Task: estimate the PBEsol+DMFT result for RhFeSrAs$_2$ in F222, No. 22 (atomic ordering with F222 symmetry).
Answer: Sommerfeld coefficient γ 7.130 mJ/(mol K²)

Q: What does r²SCAN give for In-substituted Ni$_3$Sn (3 of 6 Sn sites)?
A: The (V$_{compound}$ − V$_{elements}$)/V$_{elements}$ is -13.9 %, the energy of formation ΔE$_f$ is -0.110 eV/atom and the signed distance to the convex hull of competing phases (negative if stable) is 0.029 eV/atom.

Q: What does PET-MAD, harmonic, on a structure that the potential relaxed and DFT didn't give for PdCuTe$_3$ in P$\bar{3}$m1, No. 164?
A: The upper-to-lower edge frequency ratio of the lowest phonon band gap (machine-learning potential, 1 if no gap) is 1, the vibrational zero-point energy calculated with a machine learning force field is 22.0 meV per atom and the vibrational contribution to the entropy at T = 298 K (ML potential) is 211.0 J/(mol K).

Task: estimate the r²SCAN, quasi-harmonic to first order, at constant pressure, with the electrons' part, if any result for YThB5 in Pnma.
Answer: heat capacity at constant pressure at 300 K (r2SCAN) 116.9 J/(mol K)

Q: What does r²SCAN+rVV10 give for La$_3$As$_2$O in Pnma, No. 62?
A: The E above hull is 33 meV per atom, the atomization energy per atom is 5.84 eV/atom, the total density of states (TDOS) at E$_F$ is 0.53 per eV per atom, the bare linear specific-heat coefficient γ$_b$ is 7.44 mJ/(mol K²) and the crystal density is 6.24 g/cm^3.

Task: estimate the r²SCAN+rVV10 result for melt-quenched amorphous tin gallium germanium oxide (Sn$_{0.57}$Ga$_{0.23}$Ge$_{0.2}$O$_{1.885}$) (remark: a learned potential made the glass).
Answer: vibrational entropy (300 K) 2.30 k_B per atom and zero-point energy per atom 71.7 meV per atom

Q: What does r²SCAN give for Al$_5$Ir$_2$Sr in Immm, No. 71?
A: The E above hull is 31 meV per atom, the atomization energy per atom is 4.99 eV/atom, the total density of states (TDOS) at E$_F$ is 0.41 per eV per atom, the bare linear specific-heat coefficient γ$_b$ is 7.76 mJ/(mol K²), the crystal density is 6.63 g/cm^3 and the formation energy per atom including spin-orbit coupling is -0.736 eV/atom.

Q: What does r²SCAN+DMFT at 600 K with a fixed double counting give for MnZr$_4$ in I4/m, No. 87 (double counting: fixed, bands: r2scan, kelvin: 600)?
A: The magnetic-ion contribution to the states at the poorer edge of the DMFT gap (0 if there is no gap or a wide band sets it) is 0.00 % and the electronic heat capacity coefficient by DMFT is 18.0 mJ/(mol K²).

Q: What does r²SCAN+rVV10 give for melt-quenched amorphous Si-Al-B-O (cation ratio Si:Al:B = 79:11:10) (remark: a learned potential made the glass; the cells have voids)?
A: The vibrational entropy (300 K) is 1.70 k_B per atom and the zero-point energy per atom is 106 meV per atom.

Task: estimate the r²SCAN+rVV10 result for melt-quenched amorphous aluminum silicon hafnium lanthanum oxide (Al$_{0.5}$Si$_{0.2}$Hf$_{0.18}$La$_{0.12}$O$_{1.69}$) (remark: a learned potential made the glass).
Answer: vibrational entropy (300 K) 1.94 k_B per atom and zero-point energy per atom 84.9 meV per atom

Task: estimate the r²SCAN result for La5FePb3 in P63/mcm.
Answer: E above hull 142 meV per atom, atomization energy per atom 4.17 eV/atom, total density of states (TDOS) at E$_F$ 0.43 per eV per atom, bare linear specific-heat coefficient γ$_b$ 9.18 mJ/(mol K²), crystal density 7.79 g/cm^3 and formation energy per atom including spin-orbit coupling -0.546 eV/atom

Task: estimate the r²SCAN+U result for CaMg6NiO8 in P4/mmm.
Answer: vib. entropy (50 K) 3 J/(mol K), vib. entropy (100 K) 34 J/(mol K), vib. entropy (200 K) 146 J/(mol K), vib. entropy (298 K) 254 J/(mol K), vib. entropy (600 K) 496 J/(mol K) and vib. entropy (1000 K) 691 J/(mol K)

Task: estimate the harmonic phonons (r²SCAN, with PBEsol+U's Born charges) result for V$_3$Ca$_2$O$_8$ in C2/m, No. 12.
Answer: r2SCAN ratio of the top to the bottom of the first phonon gap (1 if gapless) 1, DFT-r2SCAN zero point energy 68.7 meV per atom, r2SCAN vibrational entropy at 298 K 230 J/(mol K) and harmonic heat capacity at 298 K by r2SCAN 246 J/(mol K)

Task: estimate the PBEsol+DMFT result for Ni$_7$LuCa$_2$P$_3$ in I$\bar{4}$m2, No. 119 (at the lattice parameters of Ca$_2$LuPt$_7$P$_3$).
Answer: Sommerfeld coefficient γ 37.71 mJ/(mol K²)

Task: estimate the r²SCAN result for PtSmGe in Pmmn, No. 59 (remark: 4f levels left out).
Answer: E above hull 0.0 meV per atom, total density of states (TDOS) at E$_F$ 0.30 per eV per atom, bare linear specific-heat coefficient γ$_b$ 2.10 mJ/(mol K²), crystal density 11.49 g/cm^3 and formation energy per atom including spin-orbit coupling -1.199 eV/atom

Task: estimate the PBEsol+DMFT result for C14 HfFe2 in P63/mmc.
Answer: Sommerfeld coefficient γ 34.77 mJ/(mol K²)